r2SCAN+rVV10 predicts that triclinic C12H14N2O2 (P-1, #2) has a unit cell volume of 505.8 Å³ and a number of formula units Z of 2.

HSE06 gives monoclinic sodium copper zirconium sulfide Na2Cu2ZrS4 (C2/m, #12) a unit cell volume (18 atoms) of 335.4 Å³.

HSE06 predicts that TlYSe2 (P-3m1) has a unit cell volume (Z = 1) of 118.6 Å³ and a volume per atom of 29.64 Å³.

GGA-PBEsol predicts that orthorhombic intermetallic ScZnGaIn (Pmmm, #47) has a unit cell volume of 71.87 Å³ and a number of atoms in the cell of 4.

r2SCAN+rVV10 gives monoclinic nickel tin telluride Ni3SnTe4 (C2/m, #12) a unit cell volume of 675.2 Å³ and a number of atoms in the cell of 32.

SevenNet-0 (machine-learned potential) gives hexagonal molybdenum vanadium nitride Mo2VN (P63/mmc, #194) a unit cell volume (Z = 2) of 99.78 Å³ and a volume per atom of 12.47 Å³.

GGA-PBEsol gives trigonal titanium molybdenum aluminum carbide Ti3MoAl2C2 (P3m1, #156) a unit cell volume (8 atoms) of 107.0 Å³.

MACE-MPA-0 (machine-learned potential) predicts that hexagonal Nb3Co3Ge2Si (P-6, #174) has a unit cell volume (Z = 1) of 126.1 Å³ and a volume per atom of 14.02 Å³.

GGA-PBEsol predicts that tetragonal ordered Al0.5Ga0.5P (P-4m2, #115) has a unit cell volume (4 atoms) of 81.16 Å³.

r2SCAN+D3(BJ) gives tetragonal XeF2 (I4/mmm, #139) a unit cell volume of 125.4 Å³ and a number of atoms in the cell of 6.

r²SCAN predicts that hexagonal calcium iron boride CaFe3B2 (P6/mmm, #191) has a unit cell volume (Z = 1) of 70.92 Å³.

HSE06 predicts that monoclinic Y2GeO5 (C2/c, #15) has a unit cell volume (Z = 8) of 910.1 Å³.

r²SCAN gives tetragonal tin oxide SnO2 (I4/m, #87) a unit cell volume of 362.2 Å³ and a number of atoms in the cell of 24.

GGA-PBEsol gives rhombohedral strontium lanthanum ruthenium oxide Sr2LaRuO6 (R-3, #148) (remark: not the ground state) a unit cell volume (hexagonal axes, 30 atoms) of 435.2 Å³ and a volume per atom of 14.51 Å³.

r2SCAN+D4 gives monoclinic CaTe2O5 (P21/c, #14) a unit cell volume of 534.1 Å³, a number of atoms in the cell of 32 and a volume per atom of 16.69 Å³.

MACE-MPA-0 (machine-learned potential) predicts that triclinic Cs4Se2TeS3 (P1, #1) has a unit cell volume of 403.9 Å³ and a number of formula units Z of 1.